{"compound": "cubic ordered Ge₀.₈₇₅Si₀.₁₂₅Te", "space_group": "Fm3̄m", "method": "r2SCAN+rVV10", "bulk elastic modulus [GPa]": 56}
{"compound": "cubic HfTcCoSn", "space_group": "F4̄3m", "method": "r²SCAN", "average volume per atom [Å3/atom]": 16.0}
{"compound": "monoclinic Ag₂CO₃", "space_group": "C2/c", "method": "r²SCAN", "mh at 2° to [100] [m_e]": 0.83, "hole effective mass along the b axis [m_e]": 1.9, "hole effective mass at 2° from the normal to the ab plane [m_e]": 41}
{"compound": "orthorhombic Sc₃P₂", "space_group": "Pnma", "system": "(010) surface, 5.6 Å thin film", "method": "WC", "remark": "doubtful: it includes the strain energy of another functional's geometry", "surface energy γ [J m-2]": 1.85}
{"compound": "Ruddlesden-Popper Ba2SnO4", "space_group": "I4/mmm", "method": "phonons at Γ and the response to a field (r2SCAN)", "εs (AMSET input)": 17.3, "effective POP energy [meV]": 52}
{"compound": "SrPdAuSi2", "space_group": "I-4m2", "method": "r²SCAN", "ωp [eV]": 5.29, "rms band velocity at the Fermi level [×10⁵ m/s]": 6.94, "electrical resistivity times electron MFP [×10⁻¹⁶ Ω m²]": 13.0, "ωp,min [eV]": 5.07, "largest principal value of ωp [eV]": 5.70, "product of resistivity and electron mean free path along the most favourable axis [×10⁻¹⁶ Ω m²]": 11.4}
{"compound": "amorphous In₂O₃-SiO₂-Ga₂O₃-WO₃ (32.8 mol% SiO₂, 10.9 mol% WO₃ and 8.6 mol% Ga₂O₃, balance In₂O₃)", "method": "r2SCAN+rVV10", "remark": "a learned potential made the glass", "Cahill-Watson-Pohl minimum thermal conductivity at T = 300 K [W/(m·K)]": 0.92, "κ_min (Cahill-Pohl, high-T limit) [W/(m·K)]": 1.0, "longitudinal acoustic velocity [km s⁻¹]": 5.00, "shear wave speed [km s⁻¹]": 2.54}
{"compound": "cubic Mn₇Pb", "space_group": "Fm3̄m", "method": "r²SCAN", "average volume per atom [Å3/atom]": 17.2}
{"compound": "cubic Ca₄P₆N₁₂S", "space_group": "I4̄3m", "method": "r²SCAN", "powder d_eff [pm/V]": 1.21, "largest second-harmonic generation d coefficient for all-parallel polarisations [pm/V]": 1.65, "n": 1.943, "Miller coefficient [pm/V]": 0.056}
{"compound": "tetragonal Na₂CdSnTe₄", "space_group": "I4̄", "method": "TASK", "harmonic average of the effective mass of holes over crystal directions [m_e]": 0.625}
{"compound": "cubic La₆Mg₂₃", "space_group": "Fm3̄m", "method": "r²SCAN", "ħω_p (intraband, unscreened) [eV]": 1.99, "lowest volume plasmon energy Ep [eV]": 10.52, "−Re(ε)/Im(ε) at a wavelength of 633 nm": 0.81, "opaque-surface solar absorptance α_sol [%]": 31, "visible light transmission (VLT) through a 10 nm film [%]": 27, "average interband ε₂ between 800 and 2500 nm": 56}
{"compound": "rhombohedral Ba₃CaIrO₆", "space_group": "R3̄c", "method": "r²SCAN", "Ca quadrupolar coupling magnitude [MHz]": 5.88, "highest ν_NQR(Ca) [MHz]": 1.26, "electric field gradient Vzz at O [×10²¹ V/m²]": 9.56, "asymmetry parameter η of the O EFG tensor": 0.06, "O quadrupolar coupling magnitude [MHz]": 5.92, "highest ν_NQR(O) [MHz]": 1.77}
{"compound": "rhombohedral CuAgSn", "space_group": "R3̄m", "method": "GAM", "near-Fermi-level density of states (DOS, window half-width ≈ 0.2 eV) [states/eV per atom]": 0.351}
{"compound": "tetragonal Mg₈Pt", "space_group": "I4/mmm", "method": "r²SCAN", "abs. cross section per particle volume (small sphere in water, 400–700 nm) [μm²/μm³]": 9.2, "abs. cross section per particle volume (small sphere in water, 700–1350 nm) [μm²/μm³]": 2.7}
{"compound": "InGaF6", "space_group": "R-3", "method": "PET-MAD-S 1.6 (machine-learned potential)", "bulk elastic modulus [GPa]": 33}
{"compound": "amorphous Ge₄₄Sb₁₄Se₂₉Te₁₃", "method": "r2SCAN+rVV10", "remark": "a learned potential made the glass; this method failed its lab check; its conductivities tend to be low", "thermal conductivity at 100 K from Allen-Feldman theory [W/(m·K)]": 0.165, "thermal conductivity at 150 K from Allen-Feldman theory [W/(m·K)]": 0.174, "thermal conductivity at 200 K from Allen-Feldman theory [W/(m·K)]": 0.178, "thermal conductivity at 250 K from Allen-Feldman theory [W/(m·K)]": 0.180, "thermal conductivity at 400 K from Allen-Feldman theory [W/(m·K)]": 0.182, "thermal conductivity at 500 K from Allen-Feldman theory [W/(m·K)]": 0.183}